[DFT-r2SCAN] monoclinic Mg₂Fe₂Ge₂N (#12): minimum first-shell coordination distance d_min of N = 1.715 Å, longest center-to-vertex distance in the N coordination polyhedron = 1.715 Å